Calculated properties

[HSE06] Y3TaO7 (Cmcm): computed minimum direct band gap = 5.261 eV
[r2SCAN+rVV10 with HSE06 band edges] Cu2MgGeTe4 (I-42m), Mg-on-Ge antisite (Mg_{Ge}) (remark: further charges may be stable): (0/−) thermodynamic transition level above the valence band edge = 0.05 eV, (0/−) thermodynamic transition level below the conduction band edge = 0.82 eV, (−/2−) thermodynamic transition level above the valence band edge = 0.33 eV, (−/2−) thermodynamic transition level below the conduction band edge = 0.55 eV
[r2SCAN + SOC] Hf2ZrNiPd3As4 (Pm), conduction electrons (remark: The undoped crystal's own electrons and holes change the coefficient by 10 μV/K or more up to 10²¹ per cm³ at 300 K, up to 10²¹ at 600 K and up to 10²¹ at 900 K, and the second set's often at heavier doping and lower temperature too. Those values hang on the overlap, and on giving electrons and holes the same relaxation time. r2SCAN can close a real gap. HSE06 gives these bands no gap): S at carrier concentration 1e+18 cm⁻³ and T = 600 K = -3 μV K⁻¹, S at carrier concentration 1e+19 cm⁻³ and T = 600 K = -4 μV K⁻¹, S at carrier concentration 1e+20 cm⁻³ and T = 600 K = -10 μV K⁻¹, S at carrier concentration 1e+21 cm⁻³ and T = 600 K = -42 μV K⁻¹
[r2SCAN] CaRh3O6 (P21/m): average Bader charge of Ca = 1.60 e, average Bader charge of Rh = 1.41 e, average Bader charge of O = -0.97 e